Simulation summary

| Formula | Space group | System | Method | Remark | Result |
|---|---|---|---|---|---|
| CrMoNb₆ | I4/mmm | - | DFT-r2SCAN | - | plasma frequency 6.23 eV; rms Fermi velocity 5.04 ×10⁵ m/s; resistivity times mean free path 6.86 ×10⁻¹⁶ Ω m²; lowest plasma frequency 5.07 eV; highest plasma frequency 6.73 eV; resistivity times mean free path along best axis 5.87 ×10⁻¹⁶ Ω m² |
| CuNa₂S₄Si | I4̄ | - | r2SCAN shifted to the HSE06 gap | - | refractive index at long wavelengths 2.39; electronic permittivity 5.70; refractive index at 589 nm 2.56; birefringence at long wavelengths 0.191; birefringence at 589 nm 1.111; onset of direct absorption at 1 per μm 1.84 eV |
| strontianite (CO₃Sr) | Pnma | missing strontium atom | DFT-HSE06 | further charges may be stable | transition level above valence band (0/-1) 1.16 eV; transition level below conduction band (0/-1) 5.28 eV; transition level above valence band (-1/-2) 1.23 eV; transition level below conduction band (-1/-2) 5.21 eV |
| Fe₄Ni₃Pt | Pmma | - | DFT-r2SCAN | - | states at the Fermi level per eV per atom of its element (Fe 3d) 0.70; states at the Fermi level per eV per atom of its element (Ni 3d) 0.42; states at the Fermi level per eV per atom of its element (Pt 5d) 0.22 |